DFT results

Calculations on C14H12N4O4 (No. 7) with r2SCAN+rVV10 yield a volume of the unit cell of 671.2 Å³ and a number of atoms in the cell of 68.

Calculations on SrCdSSe (R3m) with DFT (PBEsol) yield a volume of the unit cell (hexagonal axes) of 292.8 Å³, a number of atoms in the cell of 12 and a volume per atom of 24.40 Å³.

With r2SCAN meta-GGA, we obtain for Li9Ge2 (C2/m) a volume of the unit cell of 344.5 Å³ and a number of atoms in the cell of 22.

With vdW-DF2, we obtain for baddeleyite-type hafnium dioxide a conventional cell volume of 148.2 Å³ and a number of formula units Z of 4.

With DFT (PBEsol), we obtain for Cd1 In2 O6 Si1 (No. 146) a unit cell volume (hexagonal axes) of 343.3 Å³ and a number of atoms in the cell of 30.

With SCAN+rVV10, we obtain for K2HfPoO6 (Fm-3m) a cell volume (40 atoms) of 544.5 Å³ and a volume per atom of 13.61 Å³.

Calculations on Hf2 Os1 Rh1 (No. 225) with r2SCAN meta-GGA yield a cell volume V (Z = 4) of 274.2 Å³ and a volume per atom of 17.14 Å³.

With r2SCAN meta-GGA, we obtain for Hg2 Mg1 Te3 (No. 119) a unit-cell volume of 419.0 Å³, a number of formula units Z of 2 and a volume per atom of 34.92 Å³.

Calculations on Br5 Cs1 Pu1 (No. 2) with r2SCAN+rVV10 yield a cell volume (Z = 2) of 504.0 Å³.

With r2SCAN+D3(BJ), we obtain for As2 S2 Se1 (No. 14) a unit cell volume (Z = 4) of 482.3 Å³ and a volume per atom of 24.12 Å³.

With B3LYP, we obtain for cuprous hydride (CuH) (No. 186) a unit cell volume (4 atoms) of 34.24 Å³.

With HSE06+D3, we obtain for β-As2Te3 (R-3m) a volume of the unit cell (hexagonal axes) of 388.8 Å³ and a number of atoms in the cell of 15.